| compound | symmetry | case | functional | remark | result |
|---|---|---|---|---|---|
| C20H12ClNO4S | P-1 | - | r2SCAN+rVV10 | - | E_above_hull 271 meV atom⁻¹; cohesive energy E_c 5.37 eV per atom; volumetric mass density 1.64 g/cm^3 |
| Ag2HgSnTe3S | P1 | - | r2SCAN+rVV10 | - | volumetric mass density 6.47 g/cm^3; energy above the convex hull of competing phases 42 meV atom⁻¹; cohesive energy E_c 2.81 eV per atom |
| AlAs0.6875Sb0.3125/Zn0.4375Mg0.5625Se, pseudomorphic on InP(110) | - | - | HSE06+SOC | this method failed a lab check: barrier for electrons | conduction band discontinuity ΔE_c (positive if higher in Zn0.4375Mg0.5625Se) -0.312 eV |
| K2AcLuSe4 | P2/m | - | MACE-MPA-0 (machine-learned potential) | - | formation enthalpy -1.75 eV per atom |
| BeCdSn2As4 | I-4 | Sb atom occupying a Sn lattice site (Sb_Sn), site 2d at 0 0.5 0.75, in the growth that favours it most | r2SCAN+rVV10 with HSE06 band edges | - | defect formation energy ΔH_D,q (q = +1, E_F = E_V) 0.17 eV; defect formation energy ΔH_D,q (q = 0, E_F = E_V) 1.00 eV; defect formation energy ΔH_D,q (q = -1, E_F = E_V) 2.53 eV |
| MgZrSe2 | P63/mmc | - | WC | doubtful: the gap is so narrow that the bands may be inverted | hole eff. mass (directional harmonic avg.) 0.379 m₀ |
| Rh2B | Pnnm | - | r2SCAN meta-GGA | - | shear modulus G 68.4 GPa; E-modulus 188 GPa; Poisson's ratio 0.38; volumetric mass density 10.1 g/cm^3; bulk modulus (K) 253 GPa; universal anisotropic index 1.0 |
| ScBe4Al | F-43m | - | r2SCAN meta-GGA | - | shear modulus G 42.7 GPa; E-modulus 113 GPa |
| Na4Ni3Sb2O10 | C2/m | - | r2SCAN+U | - | E_above_hull 18 meV atom⁻¹; volumetric mass density 5.13 g/cm^3; DFT+SOC formation energy -1.693 eV per atom |
| CsPbNiF6 | P312 | - | r2SCAN+U | - | electron eff. mass (ab plane) 2.3 m₀ |
| YZrNi2P2 | P63/mmc | - | r2SCAN meta-GGA | - | shear modulus G 87 GPa; E-modulus 220 GPa |
| K2PdC2 | P-3m1 | hole transport | HSE06+SOC | - | Seebeck coefficient α for a doping density of 1e+18/cm³ at room temperature 719 μV/K; Seebeck coefficient α for a doping density of 1e+19/cm³ at room temperature 521 μV/K; Seebeck coefficient α for a doping density of 1e+20/cm³ at room temperature 323 μV/K; Seebeck coefficient α for a doping density of 1e+21/cm³ at room temperature 124 μV/K |
| Sc4RuRh2 | R-3m | - | r2SCAN meta-GGA | - | Fermi-level DOS projected onto Sc 3d orbitals (per eV per Sc atom) 0.66; Fermi-level DOS projected onto Ru 4d orbitals (per eV per Ru atom) 0.26; Fermi-level DOS projected onto Rh 4d orbitals (per eV per Rh atom) 0.095 |
| Li2W2O7 | P-1 | N on O's site, site 2i at 0.05 0.11 0.63 | r2SCAN with HSE06 band edges | - | ε(+3/+2) − E_v 0.58 eV; E_c − ε(+3/+2) 4.53 eV; ε(+2/+1) − E_v 1.32 eV; E_c − ε(+2/+1) 3.79 eV; ε(+1/0) − E_v 1.56 eV; E_c − ε(+1/0) 3.55 eV |
| MgMoRh2 | P4/mmm | - | r2SCAN meta-GGA | - | formation enthalpy -0.33 eV per atom |
| Mg3Ta2O8 | C2/c | - | r2SCAN meta-GGA | - | electron effective mass m* 8.60 m₀ |
| hexagonal ZnIn2S4 | P-3m1 | hole transport | r2SCAN+SOC | The undoped crystal's own electrons and holes change the coefficient by 10 μV/K or more up to 10¹⁹ per cm³ at 600 K and up to 10²⁰ at 900 K, and the second set's often at heavier doping and lower temperature too. Those values, of which some even have their sign reversed, hang on the gap, and on giving electrons and holes the same relaxation time. r2SCAN usually makes a gap too narrow. HSE06 gives these bands a gap of 1.00 eV | Seebeck coefficient α for a doping density of 1e+18/cm³ at 900 K -217 μV/K; Seebeck coefficient α for a doping density of 1e+20/cm³ at 900 K 345 μV/K; Seebeck coefficient α for a doping density of 1e+21/cm³ at 900 K 164 μV/K |
| Sc2SSe2 | C2/m | - | PET-MAD-S 1.6 (machine-learned potential) | - | formation enthalpy -2.06 eV per atom |
| ordered Hg0.75Zn0.25S | P-43m | hole transport | r2SCAN+SOC | The undoped crystal's own electrons and holes change the coefficient by 10 μV/K or more up to 10¹⁹ per cm³ at 600 K and up to 10¹⁹ at 900 K, and the second set's often at heavier doping and lower temperature too. Those values, of which some even have their sign reversed, hang on the gap, and on giving electrons and holes the same relaxation time. r2SCAN usually makes a gap too narrow. HSE06 gives these bands a gap of 1.04 eV | Seebeck coefficient α for a doping density of 1e+18/cm³ at 900 K -125 μV/K; Seebeck coefficient α for a doping density of 1e+19/cm³ at 900 K 248 μV/K; Seebeck coefficient α for a doping density of 1e+20/cm³ at 900 K 345 μV/K; Seebeck coefficient α for a doping density of 1e+21/cm³ at 900 K 164 μV/K |
| LaV2Ag | Cmmm | - | r2SCAN meta-GGA | - | mean atomic volume 21.6 Å^3/atom |
| B19 MoIr | Pmma | -2% uniaxial strain along [001] | HSE06 hybrid DFT | doubtful | strain energy E_s 10.15 meV atom⁻¹ |
| KSrMnCl5 | C2/c | - | r2SCAN+U+rVV10 | - | μ_Mn 4.34 Bohr magnetons |
| LiTa2NbO8 | Cm | - | r2SCAN meta-GGA | doubtful | hole eff. mass (directional harmonic avg.) 3.897 m₀ |
| In2GaAlTe4 | C2 | - | r2SCAN+rVV10 | elastically unstable | stiffness matrix element C44 -20.8 GPa; stiffness matrix element C55 8.8 GPa; stiffness matrix element C66 22.4 GPa; stiffness matrix element C15 0.7 GPa; stiffness matrix element C25 0.6 GPa; stiffness matrix element C35 1.5 GPa |